Calculated properties

| Formula | Space group | Functional | Result |
|---|---|---|---|
| Mg2Zn2S3Te | Amm2 | MACE-MPA-0 (machine-learned potential) | volume of the unit cell (16 atoms) 385.1 Å³ |
| Ta-Nb-Mo compound Ta₃NbMo₂ | P4/mmm | PBEsol | conventional cell volume 100.4 Å³; number of formula units Z 1 |
| CdHg₄Se₅ (cadmium mercury selenide) | Imm2 | Stillinger-Weber (force field) | unit cell volume 561.1 Å³; number of formula units Z 2 |
| La-Mg-Ni-Zn compound La₃Mg₃Ni₂Zn | P6̄2m | r²SCAN | unit cell volume 207.9 Å³; number of formula units Z 1; volume per atom 23.10 Å³ |
| silicon dicarbide | P3̄m1 | PET-OMat-S (machine-learned potential) | conventional cell volume (6 atoms) 55.48 Å³; volume per atom 9.247 Å³ |
| HfZn5 | Cmmm | HSE06 | unit cell volume 191.7 Å³; number of atoms in the cell 12 |
| Mo-Rh compound MoRh₂ | Immm | HSE06 | cell volume 84.09 Å³; number of atoms in the cell 6; volume per atom 14.01 Å³ |
| Cs₄TiSnCl₁₂ (cesium titanium tin chloride) | P4/mmm | PBE | unit cell volume 603.8 Å³; number of atoms in the cell 18 |
| Ge2SnSi2C3 | P1 | PBEsol | volume of the conventional unit cell 229.7 Å³; number of formula units Z 2; volume per atom 14.36 Å³ |
| ordered Cd₀.₅Zn₀.₅Te | R3m | MACE-MPA-0 (machine-learned potential) | volume of the unit cell (hexagonal axes) 398.8 Å³; number of atoms in the cell 12; volume per atom 33.24 Å³ |
| Co-Ag compound CoAg₇ | Fmmm | PET-OMat-S (machine-learned potential) | cell volume V 545.9 Å³; number of formula units Z 4 |
| ordered Hf₀.₂₅Zr₀.₇₅S₀.₂₅Te₁.₇₅ | P3m1 | r2SCAN+rVV10 | volume of the conventional unit cell (12 atoms) 358.6 Å³ |
| AgGa₅O₈ (silver gallium oxide) | F4̄3m | r²SCAN | cell volume V (Z = 4) 609.3 Å³ |
| MnCu2Ga | Fm-3m | HSEsol | unit-cell volume 209.8 Å³; number of formula units Z 4 |
| indium monotelluride | Immm | PBEsol | unit cell volume 232.2 Å³; number of formula units Z 4; volume per atom 29.02 Å³ |
| CaPbMo2O8 | P-3m1 | r²SCAN | volume of the conventional unit cell (Z = 1) 214.3 Å³ |
| manganese aluminum | Pm3̄m | vdW-DF-cx | unit cell volume 24.88 Å³; number of atoms in the cell 2 |
| Ba-Sr-Pt-Sn compound BaSrPt₂Sn₆ | Amm2 | r²SCAN | unit cell volume 534.7 Å³; number of formula units Z 2 |
| Ca2CuO3 | Immm | PBEsol | cell volume V (12 atoms) 146.5 Å³ |
| Mn2BiSb | P63/mmc | r²SCAN | volume of the conventional unit cell (8 atoms) 188.1 Å³ |
| LiCuAl₂Se₄ (lithium copper aluminum selenide) | I4̄ | r2SCAN+rVV10 | conventional cell volume (16 atoms) 351.5 Å³ |
| L21 Ni₂VGa | - | HSE06 | cell volume 198.1 Å³; number of formula units Z 4 |
| YLiOS | P3m1 | PBE | volume of the unit cell 71.60 Å³; number of atoms in the cell 4 |
| Hf₅Al₂C₃ (hafnium aluminum carbide) | R3̄m | vdW-DF-C09 | unit cell volume (hexagonal axes) 469.3 Å³; number of atoms in the cell 30; volume per atom 15.64 Å³ |